r²SCAN+SOC run on MoN3Y in Ama2, #40, p-type conduction (remark: The undoped crystal's own electrons and holes change the coefficient by 10 μV/K or more up to 10¹⁸ per cm³ at 900 K, and the second set's often at heavier doping and lower temperature too. Those values hang on the gap, and on giving electrons and holes the same relaxation time. r2SCAN usually makes a gap too narrow. HSE06 gives these bands a gap of 1.98 eV) finished: Seebeck coefficient at 300 K (doping 1e+18 per cm³) = 661 μV/K, Seebeck coefficient at 300 K (doping 1e+19 per cm³) = 463 μV/K, Seebeck coefficient at 300 K (doping 1e+20 per cm³) = 274 μV/K, Seebeck coefficient at 300 K (doping 1e+21 per cm³) = 120 μV/K
r²SCAN+SOC run on Mg6O8Si in Fm-3m, #225, p-type conduction finished: Seebeck coefficient at 300 K (doping 1e+18 per cm³) = 808 μV/K, Seebeck coefficient at 300 K (doping 1e+19 per cm³) = 609 μV/K, Seebeck coefficient at 300 K (doping 1e+20 per cm³) = 411 μV/K, Seebeck coefficient at 300 K (doping 1e+21 per cm³) = 216 μV/K
HSE06+SOC run on ordered Cd0.5Zn0.5Te in P3m1, #156, p-type conduction finished: Seebeck coefficient at 300 K (doping 1e+18 per cm³) = 369 μV/K, Seebeck coefficient at 300 K (doping 1e+19 per cm³) = 188 μV/K, Seebeck coefficient at 300 K (doping 1e+20 per cm³) = 82 μV/K, Seebeck coefficient at 300 K (doping 1e+21 per cm³) = 27 μV/K
HSE06+SOC run on C6H12Li2O12S2 in P-1, holes (remark: The holes are so heavy that they may hop rather than move in bands, which the calculation assumes) finished: Seebeck coefficient at 300 K (doping 1e+18 per cm³) = 756 μV/K, Seebeck coefficient at 300 K (doping 1e+19 per cm³) = 557 μV/K, Seebeck coefficient at 300 K (doping 1e+20 per cm³) = 358 μV/K, Seebeck coefficient at 300 K (doping 1e+21 per cm³) = 148 μV/K